Calculated properties

We ran RPBE on fcc copper (-0.8% biaxial strain parallel to (001)) and found that its resistivity times mean free path, ρλ (in the basal plane) is 6.940 10⁻¹⁶ Ω m², its resistivity times mean free path, ρλ (along c) is 6.852 10⁻¹⁶ Ω m², its energy relative to the unstrained cell is 0.291 meV/atom and its mean in-plane stress, positive in tension is -0.806 GPa.